Computed values

r2SCAN+rVV10 predicts that the strontium tin arsenide Sr14Sn3As12 in #146 has a calculated Eg (nonpolar reference) of 0.91 eV. r2SCAN gives the gadolinium aluminum oxide Gd4Al4O11 in #1 a calculated Eg (nonpolar reference) of 0.69 eV.